Calculated properties

Task: estimate the r2SCAN+rVV10 result for Rb3Y2UTe6 (C2/m, no. 12).
Answer: magnetisation μ_0M 0.078 T

Q: What does r2SCAN+rVV10 give for Y4GeBi2 (I-42d, no. 122)?
A: The magnetisation μ_0M is 0.12 T and the P(E_F) is 74 %.

Q: What does r2SCAN meta-GGA give for RhPt6Ga (Fmmm, no. 69)?
A: The magnetisation μ_0M is 0.076 T and the P(E_F) is 10 %.

Q: What does r2SCAN meta-GGA give for CaNbVIr2 (I-4m2, no. 119)?
A: The magnetisation μ_0M is 0.027 T and the P(E_F) is 32 %.

Task: estimate the r2SCAN+rVV10 result for Na3GdBr6 (P2_1/c, no. 14).
Answer: magnetisation μ_0M 0.28 T

Task: estimate the r2SCAN+U result for LiCrSiO4 (Imma, no. 74).
Answer: magnetisation μ_0M 0.00 T and magnetic energy difference ΔE = E_other − E_FM (lowest-energy other order) -49 meV per magnetic atom

Task: estimate the r2SCAN meta-GGA result for VFe14Zn (Cmmm, no. 65).
Answer: magnetisation μ_0M 2.06 T and P(E_F) -22 %

Task: estimate the r2SCAN+U result for Y2NiCoO6 (P2_1/c, no. 14).
Answer: magnetisation μ_0M 0.33 T

Q: What does r2SCAN meta-GGA give for Ca5InAl2 (I4/mcm, no. 140)?
A: The magnetisation μ_0M is 0.008 T and the P(E_F) is 12 %.

Q: What does r2SCAN meta-GGA give for HfRu4Zn2Ge (P4/mmm)?
A: The magnetisation μ_0M is 0.11 T and the P(E_F) is -29 %.

Q: What does r2SCAN+rVV10 give for Pb2Cu3O2(NO3)2(SeO3)2 (Cmc2_1, no. 36)?
A: The magnetisation μ_0M is 0.10 T.

Q: What does r2SCAN+rVV10 give for VSe2 (P63/mmc)?
A: The magnetisation μ_0M is 0.002 T and the P(E_F) is 34 %.

Q: What does r2SCAN meta-GGA give for K3Cu2RhF9 (P-3m1, no. 164)?
A: The magnetisation μ_0M is 0.058 T and the P(E_F) is -100 %.

Q: What does r2SCAN meta-GGA give for potassium tetrafluoroargentate(II) (Cmce, no. 64)?
A: The magnetisation μ_0M is 0.095 T.

Q: What does r2SCAN+U give for KCu2H3Se2O10 (C2/m, no. 12)?
A: The magnetisation μ_0M is 0.11 T.

Q: What does r2SCAN meta-GGA give for Zr2FeNi (Amm2, no. 38)?
A: The magnetisation μ_0M is 0.19 T and the P(E_F) is -30 %.

Q: What does r2SCAN meta-GGA give for CeFe4Al8 (I4/mmm, no. 139)?
A: The magnetisation μ_0M is 0.018 T and the P(E_F) is 1 %.

Task: estimate the r2SCAN meta-GGA result for CdCr2Se3S (Imm2, no. 44).
Answer: magnetisation μ_0M 0.46 T